Computed values

Crystal  Symmetry  Theory  Remark  Result
Ag2Se  Pnma  r2SCAN+D3(BJ)-ATM  -  unit cell volume 240.7 Å³; number of atoms in the cell 12
La3In2Ga  P-3m1  HSE06 hybrid DFT  -  unit cell volume (Z = 1) 177.6 Å³; volume per atom 29.60 Å³
LaIr2Si2  I4/mmm  optB88-vdW  -  unit cell volume (10 atoms) 179.5 Å³; volume per atom 17.95 Å³
HfTiO4  I41/a  GGA-PBEsol  -  unit cell volume (24 atoms) 252.7 Å³
Cs2Ni3F8  C2/m  r2SCAN+U  -  unit cell volume (26 atoms) 445.6 Å³
orthorhombic CuGeO3  Pmma  HSE06+D3(BJ)  not the ground state  unit cell volume (10 atoms) 117.6 Å³; volume per atom 11.76 Å³
Rb2O2·2H2O  Immm  r2SCAN+rVV10  -  unit cell volume 240.0 Å³; number of formula units Z 2
Ca2Li5Al2  P4/mmm  PET-OMAD-S (machine-learned potential)  -  unit cell volume 203.9 Å³; number of formula units Z 1
Ca2NF  P-3m1  GGA-PBEsol  -  unit cell volume 61.38 Å³; number of formula units Z 1; volume per atom 15.34 Å³
TaNbMoB6  P-6m2  r2SCAN meta-GGA  -  unit cell volume 81.45 Å³; number of formula units Z 1
TaCo2Cu  Immm  GGA-PBEsol  -  unit cell volume (Z = 2) 96.15 Å³
NiFeSe4  P21/c  r2SCAN meta-GGA  -  unit cell volume (12 atoms) 205.7 Å³; volume per atom 17.14 Å³
In2GaAlSb3P  Cm  GGA-PBEsol  -  unit cell volume 468.1 Å³; number of formula units Z 2; volume per atom 29.25 Å³
cubic perovskite RbGeI3  -  TPSS  -  unit cell volume (5 atoms) 206.8 Å³
Mo4Te3  R-3m  PBE+D3(BJ)  -  unit cell volume (hexagonal axes) 398.9 Å³; number of formula units Z 3
Fe3CoNi4  C2/m  MACE-MPA-0 (machine-learned potential)  -  unit cell volume 181.3 Å³; number of formula units Z 2
TlPS2Se2  P1  r2SCAN meta-GGA  -  unit cell volume (Z = 1) 166.5 Å³
W5N6  P63/mcm  r2SCAN meta-GGA  -  unit cell volume (Z = 2) 231.2 Å³
Ni4Zn  R-3m  MACE-MPA-0 (machine-learned potential)  -  unit cell volume (hexagonal axes) 170.6 Å³; number of formula units Z 3; volume per atom 11.37 Å³
TiNbVAl  F-43m  r2SCAN meta-GGA  -  unit cell volume (Z = 4) 260.0 Å³
MgZnO2  P4/mmm  MS2  -  unit cell volume 38.13 Å³; number of formula units Z 1
SiTeS4  P-1  r2SCAN+rVV10  -  unit cell volume 328.1 Å³; number of formula units Z 2; volume per atom 27.34 Å³
Cs2K2BeAs2  R-3m  PET-MAD-S 1.6 (machine-learned potential)  -  unit cell volume (hexagonal axes) 816.9 Å³; number of formula units Z 3
Ta3Mo  Immm  PET-OMAD-S (machine-learned potential)  -  unit cell volume 136.1 Å³; number of formula units Z 2
LiTiRuBi  F-43m  GGA-PBEsol  -  unit cell volume 254.5 Å³; number of formula units Z 4; volume per atom 15.91 Å³
TeO2  C2/c  r2SCAN+rVV10  -  unit cell volume (Z = 4) 183.8 Å³; volume per atom 15.32 Å³
Cu4BeZnGe2Se6Te2  Pm  PET-OMat-S (machine-learned potential)  -  unit cell volume 367.9 Å³; number of formula units Z 1
TiW4Si3C8  P3m1  MS-B86bl  -  unit cell volume 192.1 Å³; number of formula units Z 1
GaBNP  Pmc21  PET-OMat-S (machine-learned potential)  -  unit cell volume (Z = 2) 95.69 Å³; volume per atom 11.96 Å³
In3Te4  R-3m  r2SCAN+D3(BJ)  -  unit cell volume (hexagonal axes) 651.6 Å³; number of formula units Z 3; volume per atom 31.03 Å³
BaLa2PdO5  P4/mbm  r2SCAN meta-GGA  -  unit cell volume 281.7 Å³; number of atoms in the cell 18; volume per atom 15.65 Å³
SrCo4Ge6  I-42m  r2SCAN meta-GGA  -  unit cell volume (22 atoms) 340.3 Å³